First-principles data

When F-43m LiZnP(110) on P42/mnm SnO2(110), fit 2 is calculated with r2SCAN+rVV10, the interface separation energy is 1.30 J m⁻², the minimum interfacial distance is 1.71 Å and the interfacial dipole is -1.71 eV. When BaSnO3(110) on ZrOS(110) is calculated with r2SCAN+rVV10, the interface separation energy is 1.77 J m⁻², the minimum interfacial distance is 2.05 Å and the interfacial dipole is -0.86 eV. We ran r2SCAN+rVV10 on Y4C5(100) on InGa3N4(010) [wurtzite (11-20)] (remark: this method failed a lab check: work of separation) and found that its interface separation energy is 1.72 J m⁻². We ran r2SCAN+rVV10 on Bi2OS2(001) on Ba2SnO4(001) and found that its interface separation energy is 0.737 J m⁻², its minimum interfacial distance is 2.94 Å and its interfacial dipole is 1.90 eV. We ran r2SCAN+rVV10 on Ag2O3(010) on In2S3(001) and found that its interface separation energy is 1.50 J m⁻², its minimum interfacial distance is 1.60 Å and its interfacial dipole is 0.46 eV. When TbMg(110) on Sr2SnS4(100) is calculated with r2SCAN+rVV10 (remark: this method failed a lab check: work of separation), the interface separation energy is 2.42 J m⁻². When BaNb7O9(001) on NaBr(100) is calculated with r2SCAN+rVV10 (remark: this method failed a lab check: work of separation), the interface separation energy is 0.965 J m⁻². When Pbcn FeAl3Si2(001) on Fm-3m Au(110), fit 4 is calculated with r2SCAN+rVV10, the interface separation energy is 3.61 J m⁻², the minimum interfacial distance is 2.44 Å and the V_CPD is -0.486 eV. We ran r2SCAN+rVV10 on Ir(111) on a scheelite-structured HfGeO4(001) substrate (remark: this method failed a lab check: a work of adhesion's change between two substrates) and found that its work of interfacial separation per unit area is 1.45 J m⁻², its work of adhesion (lesser of the work of separation and twice the metal surface energy) is 1.45 J m⁻² and its Young contact angle θ_Y is 120 degrees. We ran r2SCAN+rVV10 on Hf(10-11) on CuBSe2(110) (remark: this method failed a lab check: work of separation) and found that its interface separation energy is 3.09 J m⁻². We ran r2SCAN+rVV10 on Sr2TiO4(001) on InGaP2(100) [zincblende (110)] and found that its interface separation energy is 0.82 J m⁻², its minimum interfacial distance is 2.15 Å and its interfacial dipole is -2.45 eV. We ran r2SCAN+rVV10 on TaSi2(10-10) on Ir2Si(001) and found that its interface separation energy is 4.42 J m⁻², its minimum interfacial distance is 2.35 Å and its V_CPD is -1.18 eV. We ran r2SCAN+rVV10 on Au(110) on Mg3BN3(10-12) (remark: this method failed a lab check: work of separation) and found that its interface separation energy is 1.80 J m⁻². When Li3P(0001) on CaF2(111) is calculated with r2SCAN+rVV10, the interface separation energy is 0.57 J m⁻², the minimum interfacial distance is 1.90 Å and the interfacial dipole is 0.02 eV. We ran r2SCAN+rVV10 on BaZnO2(0001) on Al4C3(0001), fit 2 and found that its interface separation energy is 1.94 J m⁻², its minimum interfacial distance is 1.85 Å and its interfacial dipole is -0.477 eV. When Au(111) on hexagonal La(0001) is calculated with r2SCAN+rVV10, the interface separation energy is 2.98 J m⁻², the minimum interfacial distance is 2.96 Å and the V_CPD is 1.88 eV. We ran r2SCAN+rVV10 on cubic CdS(110) on orthorhombic CaSnO3(001) and found that its interface separation energy is 1.30 J m⁻², its minimum interfacial distance is 2.28 Å and its interfacial dipole is 0.321 eV. We ran r2SCAN+rVV10 on InGaP2(112) [zincblende (110)] on Si3Ge(112) [diamond structure (110)] and found that its interface separation work (W_sep) is 2.56 J m⁻², its minimum distance across the interface is 2.26 Å and its interfacial dipole is -0.22 eV. When Bi4Se3(0001) on La2Hf2O7(110) is calculated with r2SCAN+rVV10 (remark: this method failed a lab check: work of separation), the interface separation energy is 0.29 J m⁻². When Cu3Sn(100) on WSe2(0001) is calculated with r2SCAN+rVV10 (remark: this method failed a lab check: work of separation), the interface separation energy is 0.41 J m⁻². We ran r2SCAN+rVV10 on Co2AlSi2(01-11) on TaN(10-11) (P-62m) and found that its interface separation energy is 2.81 J m⁻², its minimum interfacial distance is 1.77 Å and its V_CPD is 0.44 eV. When Ni3B(010) on Ba2Nb5O9(001) is calculated with r2SCAN+rVV10, the interface separation energy is 2.25 J m⁻², the minimum interfacial distance is 1.88 Å and the V_CPD is 1.23 eV. We ran r2SCAN+rVV10 on CuAu(101) on a δ-MoN-structured MoN(10−10) substrate and found that its work of interfacial separation per unit area is 1.90 J m⁻², its work of adhesion (lesser of the work of separation and twice the metal surface energy) is 1.90 J m⁻², its Young contact angle θ_Y is 69 degrees and its interfacial separation is 1.87 Å. When Sr3SnO(100) on Ta2GaC(0001) is calculated with r2SCAN+rVV10, the interface separation energy is 2.07 J m⁻², the minimum interfacial distance is 2.91 Å and the V_CPD is -1.85 eV. We ran r2SCAN+rVV10 on I4/mcm Ta2Si(112) on Fm-3m Al(111) and found that its interface separation energy is 3.29 J m⁻², its minimum interfacial distance is 2.51 Å and its V_CPD is -0.280 eV. We ran r2SCAN+rVV10 on P4/mbm KAlF4(001) on P4/mmm K2PdCl4(001) and found that its interface separation energy is 0.59 J m⁻², its minimum interfacial distance is 2.62 Å and its interfacial dipole is -0.28 eV. We ran r2SCAN+rVV10 on BaHBr(001) on BP(100) and found that its interface separation energy is 0.33 J m⁻², its minimum interfacial distance is 3.48 Å and its interfacial dipole is 0.25 eV. We ran r2SCAN+rVV10 on Pd(111) on a rutile-structured IrO2(100) substrate and found that its work of interfacial separation per unit area is 2.32 J m⁻², its work of adhesion (lesser of the work of separation and twice the metal surface energy) is 2.32 J m⁻², its Young contact angle θ_Y is 77 degrees and its interfacial separation is 1.68 Å. When rhombohedral GeTe(11-20) on hexagonal Si3N4(11-20) is calculated with r2SCAN+rVV10, the interface separation energy is 1.69 J m⁻², the minimum interfacial distance is 1.94 Å and the interfacial dipole is -2.31 eV. When I-42d AgAlTe2(110) on I-42d AgGaTe2(110) is calculated with r2SCAN+rVV10, the interface separation work (W_sep) is 0.84 J m⁻², the minimum distance across the interface is 2.62 Å and the interfacial dipole is 0.03 eV. When TiN(100) on Fe(110), fit 2 is calculated with r2SCAN+rVV10, the interface separation energy is 2.28 J m⁻², the minimum interfacial distance is 2.31 Å and the V_CPD is -2.26 eV. We ran r2SCAN+rVV10 on TiN(100) on SrCN2(01-12) (remark: this method failed a lab check: work of separation) and found that its interface separation energy is 0.598 J m⁻².